Q: What does HSE06 give for Cr3AgS8 (C2/m) (remark: another spin order may be lower)?
A: The total spin moment per formula unit is 3.23 μB.

Task: estimate the r2SCAN+rVV10 result for Si3O5S (C2/m).
Answer: magnetic moment per formula unit 0.00 μB

Q: What does PBE give for Ba3USb3 (R3c)?
A: The net magnetic moment is 0.00 μB/formula unit.

Q: What does r2SCAN give for TlV2Cl8 (C2/m) (remark: the magnetic order is undecided)?
A: The magnetic moment is 3.00 μB per formula unit.

Q: What does r2SCAN give for rhombohedral lanthanum tungsten nitride?
A: The net magnetic moment is 0.00 μB/formula unit.

Q: What does PBE give for LaMgSnH (P-6m2)?
A: The net moment per formula unit is 0.00 μB.

Task: estimate the r2SCAN+U result for ferric arsenate (P2/c).
Answer: magnetic moment 0.00 μB per formula unit

Q: What does r2SCAN give for YNi4Zn (P-6m2)?
A: The total magnetic moment is 0.2 μB/formula unit.

Task: estimate the PBEsol result for SrCaZr2O6 (R3).
Answer: net magnetic moment 0.00 μB per formula unit

Task: estimate the HSE06 result for MgMnCl4 (P2/m) (remark: other calculations of this phase find no net moment).
Answer: total spin moment 5.00 μB/formula unit

Q: What does r2SCAN+U give for Sr2NiTaO6 (R-3)?
A: The total magnetic moment is 1.0 μB per formula unit.

Q: What does SCAN+rVV10 give for AuCoP (F-43m) (remark: another spin order may be lower)?
A: The net magnetic moment per f.u. is 1.50 Bohr magnetons.

Q: What does r2SCAN+rVV10 give for ε-bismuth oxide?
A: The M_tot is 0.00 μB per formula unit.

Q: What does r2SCAN+rVV10 give for BaCdSi (Imma)?
A: The magnetic moment per formula unit is 0.00 μB.

Q: What does r2SCAN give for V3Re3RuSi (R3m)?
A: The magnetic moment is 0.00 μB/formula unit.

Q: What does PBE give for monoclinic AlNbO4 (C2/m)?
A: The magnetic moment per formula unit is 0.00 μB.